r²SCAN+rVV10 run on Cs2Ca2O3 in P21/c, monoclinic finished: magnetic moment per formula unit = 0.00 μB
DFT-PBEsol run on Sc4RhIn in F-43m finished: magnetic moment per formula unit = 0.00 μB
DFT-PBE run on Rb2CaH4 in I4/mmm, tetragonal finished: magnetic moment per formula unit = 0.00 μB
DFT-r2SCAN run on Nb2CuSi2 in C2/m finished: magnetic moment per formula unit = 0.00 μB
DFT-r2SCAN run on RbK2FeF5 in P4/mbm, tetragonal (remark: another spin order may be lower) finished: magnetic moment per formula unit = 4.00 μB
DFT-r2SCAN run on ThB2C in R-3m, rhombohedral finished: magnetic moment per formula unit = 0.00 μB
DFT-r2SCAN run on Ti4V3SbO18 in P1 finished: magnetic moment per formula unit = 0.00 μB
DFT-PBE run on H4MnO2Br2 in C2/m, monoclinic (remark: other calculations of this phase find no net moment) finished: magnetic moment per formula unit = 5.00 μB
DFT-r2SCAN run on Tb2Al3C3H2 in P63/mmc, hexagonal (remark: 4f moments left out) finished: magnetic moment per formula unit = 0.00 μB
DFT-r2SCAN run on NbPd2 in Immm, orthorhombic finished: magnetic moment per formula unit = 0.00 μB
DFT-r2SCAN run on Ca2Sn3O8 in C2/m, monoclinic finished: magnetic moment per formula unit = 0.00 μB
DFT-r2SCAN run on LaIr3Zn2 in P6/mmm, hexagonal finished: magnetic moment per formula unit = 0.00 μB
rMS-RPBEl run on Zr4Cr3C2N5 in R3m, rhombohedral (remark: another spin order may be lower) finished: magnetic moment per formula unit = 7.43 μB
DFT-r2SCAN run on ZrIrSn in P-62m finished: magnetic moment per formula unit = 0.00 μB
r²SCAN+rVV10 run on γ-Li3N finished: magnetic moment per formula unit = 0.00 μB
r²SCAN+rVV10 run on Ti2V2C3 in R-3m, rhombohedral finished: magnetic moment per formula unit = 0.00 μB